[PBEsol] Cl3SnTl (space group R3c, rhombohedral), Se substituting for Cl (Se_Cl), substitution level 1/18: avg. dopant–NN distance = 2.717 Å, atomic volume change ΔΩ/Ω0 = -1.599 %